| formula | symmetry | functional | remark | enthalpy of formation [eV/atom] | experimental value |
|---|---|---|---|---|---|
| BrCl5CsSiTl | Imm2 | DFT-r2SCAN | - | -1.48 | - |
| CsRb2SbF6 | R3 | DFT-r2SCAN | - | -2.79 | - |
| Ge2Pt7Zr | I4/mmm | DFT-PBEsol | - | -0.69 | - |
| CuGa2PtTi2 | P-6m2 | DFT-PBEsol | - | -0.60 | - |
| Ba2CrHO3 | Immm | DFT-r2SCAN | - | -2.29 | - |
| AgCa2Pt2 | C2/c | DFT-r2SCAN | - | -0.79 | - |
| Be2Nb2O7 | C2/c | DFT-HSE06 | - | -2.62 | - |
| SrMnSi2O6 | C2/c | r²SCAN+U | - | -3.04 | - |
| HgS2Zr | R-3m | DFT-PBEsol | - | -1.16 | - |
| CuInO6Sn2 | R3 | TM | doubtful: it includes the strain energy of another functional's geometry | -1.51 | - |
| BiBr6KMn | P-31c | r²SCAN+U+rVV10 | - | -1.22 | - |
| Cs8Sn7TeI8O48 | C2 | DFT-r2SCAN | - | -1.11 | - |
| Mn3O8Sr2Y | P4/mmm | r²SCAN+U | - | -2.75 | - |
| As3SbSe2Y6 | C2/m | r²SCAN+rVV10 | - | -1.88 | - |
| AgLaPd4 | F-43m | SCAN | doubtful: it includes the strain energy of another functional's geometry | -0.58 | - |
| zinc tin diarsenide | Ama2 | DFT-r2SCAN | - | -0.24 | ZnSnAs2 (I-42d): formation enthalpy -58.6 kJ/mol |
| As2LiMnNa2 | Ibam | DFT-r2SCAN | - | -0.65 | - |
| Ca2NiPtIn4 | Amm2 | DFT-r2SCAN | - | -0.63 | - |
| Re2B3 | P63/mmc | DFT-r2SCAN | - | -0.41 | - |
| Rb3PaV2Te6 | C2/m | r²SCAN+rVV10 | - | -1.02 | - |
| Ag9Mg2Zn | P4/mmm | DFT-r2SCAN | - | -0.09 | - |
| Zr2Ir3Ge | R-3m | DFT-r2SCAN | - | -0.82 | - |
| Ga3Ni12W | P4/mmm | DFT-r2SCAN | - | -0.24 | - |
| AgBr3Li | Cc | r²SCAN+rVV10 | - | -0.85 | - |